{"compound": "Pnma GeS(100)/P63/mmc Mg3BN3(10-12) interface", "method": "r2SCAN+rVV10", "smallest cross-interface atomic separation [angstrom]": 1.90}